Simulation summary

orthorhombic BaAgAuS2 [Cmme]
functional: r2SCAN meta-GGA
unit cell volume: 467.4 Å³
number of atoms in the cell: 20

C8H2Cl4O4 [C2/m]
functional: PET-OMat-S+D3(BJ) (machine-learned potential)
remark: doubtful: it relaxed to a cell whose proportions differ from the given one's by over 8%
unit cell volume (Z = 2): 534.8 Å³

monoclinic Mg2Zr6Co3Ru5 [Pm]
functional: r2SCAN meta-GGA
unit cell volume: 258.9 Å³
number of formula units Z: 1

K2WO2F4 [C2/m]
functional: GGA-PBEsol
unit cell volume: 274.5 Å³
number of formula units Z: 2

tetragonal ordered Mg0.5Hg0.5S [I41/amd]
functional: r2SCAN meta-GGA
unit cell volume (16 atoms): 315.4 Å³

tetragonal MgGeSi2N4 [I-4]
functional: r2SCAN+SOC
unit cell volume: 182.5 Å³
number of atoms in the cell: 16

CrRuO4 [Cmmm]
functional: r2SCAN+U
unit cell volume: 121.7 Å³
number of formula units Z: 2

cotunnite-type calcium dihydride [Pnma]
functional: B3LYP
unit cell volume (12 atoms): 144.8 Å³

ScPd6Ga [Cmmm]
functional: r2SCAN meta-GGA
unit cell volume: 243.2 Å³
number of atoms in the cell: 16
volume per atom: 15.20 Å³

orthorhombic Ca3Zn [Cmcm]
functional: r2SCAN meta-GGA
unit cell volume (Z = 4): 549.8 Å³
volume per atom: 34.36 Å³

hexagonal ordered Ga0.5Al0.5Sb [P63mc]
functional: r2SCAN+D3(BJ)
unit cell volume: 221.0 Å³
number of atoms in the cell: 8
volume per atom: 27.62 Å³

monoclinic AgAuTeS3 [P21/c]
functional: r2SCAN meta-GGA
unit cell volume: 617.8 Å³
number of atoms in the cell: 24

bcc elemental potassium
functional: GGA-PBE
remark: doubtful
unit cell volume: 147.2 Å³
number of atoms in the cell: 2

Pt2CuAl [P4/mmm]
functional: PET-MAD-S 1.6 (machine-learned potential)
unit cell volume: 55.45 Å³
number of atoms in the cell: 4

tetragonal Al6P5As [P-4m2]
functional: PBE+D3(BJ)
unit cell volume: 250.3 Å³
number of atoms in the cell: 12
volume per atom: 20.86 Å³

trigonal WTa3Co7Cu [P3m1]
functional: PET-OMat-S (machine-learned potential)
unit cell volume (12 atoms): 151.2 Å³

CoNiCu2 [Pmm2]
functional: PET-OMat-S (machine-learned potential)
unit cell volume: 45.14 Å³
number of formula units Z: 1

α-bismuth orthotantalate
functional: r2SCAN meta-GGA
unit cell volume (24 atoms): 332.9 Å³

rhombohedral Zn3NiTiSiO8 [R3m]
functional: rigid-ion Morse (force field)
unit cell volume (hexagonal axes): 419.9 Å³
number of formula units Z: 3

LaYInGe [Amm2]
functional: r2SCAN+SOC
unit cell volume (Z = 2): 222.6 Å³

orthorhombic MgB2C2 [Pnnm]
functional: HISS
unit cell volume: 90.82 Å³
number of atoms in the cell: 10

MgNi2Zn3Si2 [P3m1]
functional: GGA-PBEsol
unit cell volume: 108.4 Å³
number of formula units Z: 1

orthorhombic titanium(IV) oxide [Ibam]
functional: r2SCAN meta-GGA
unit cell volume (36 atoms): 635.5 Å³

perovskite sodium magnesium trifluoride [Pnma]
functional: SCAN
unit cell volume: 217.8 Å³
number of atoms in the cell: 20

orthorhombic TiTa2NbO8 [Cmmm]
functional: r2SCAN meta-GGA
unit cell volume (24 atoms): 275.7 Å³

monoclinic Sc4AlInN6 [Cm]
functional: GGA-PBEsol
unit cell volume: 263.5 Å³
number of atoms in the cell: 24

monoclinic Sb2Ga2S5Se [C2]
functional: SevenNet-l3i5 (machine-learned potential)
unit cell volume: 537.8 Å³
number of formula units Z: 2
volume per atom: 26.89 Å³

orthorhombic molybdenum triselenide [P212121]
functional: r2SCAN+rVV10
unit cell volume (Z = 16): 1522 Å³

monoclinic discandium trisulfide [C2/c]
functional: PET-OMAD-S (machine-learned potential)
unit cell volume (20 atoms): 408.8 Å³
volume per atom: 20.44 Å³

Al4AsSb3 [I-42m]
functional: PET-OMat-S (machine-learned potential)
unit cell volume: 454.7 Å³
number of formula units Z: 2

trigonal In4B4N4As3P [P3m1]
functional: PET-OMat-S (machine-learned potential)
unit cell volume (16 atoms): 239.5 Å³

Mg3CdO4 [Pm-3m]
functional: PET-OMAD-S (machine-learned potential)
unit cell volume: 84.96 Å³
number of atoms in the cell: 8